RbTbIn2I6 (space group R3) by r²SCAN+rVV10 => distance to the next valence band 0.70 eV
Na2Sc2USe6 (space group C2/m) by r²SCAN+rVV10 => distance to the next valence band of its spin 0.01 eV